Computed values

## crystalline Ta3Ir on amorphous Al2O3 with 4.5 O/nm² between them
r²SCAN with HSE06 band edges results
remark: a learned potential made the glass; doubtful
Schottky barrier Φp: 4.017 eV

## epitaxial SrHfO3 on top of Ge(001), with 0 added O atoms
r²SCAN with dielectric-dependent hybrid r²SCAN band edges results
remark: this method failed its lab check
VBO (barrier for holes): 3.82 eV
IPE barrier Φe: 3.16 eV

## Bi(0001)–BiOBr monolayer interface
r²SCAN+rVV10 with HSE06 band edges results
remark: this method failed a lab check: a barrier's change between two contacts, against spectra
Schottky barrier Φp: 3.42 eV

## crystalline Zr3Nb on amorphous HfSiO4 with 7 O/nm² between them
r²SCAN with HSE06 band edges results
remark: a learned potential made the glass; doubtful
Schottky barrier Φp: 4.842 eV

## crystalline AlCr/a-ZrO2 gate stack, interfacial oxygen 2 nm⁻²
r²SCAN with HSE06 band edges results
remark: a learned potential made the glass; doubtful
Schottky barrier Φp: 4.05 eV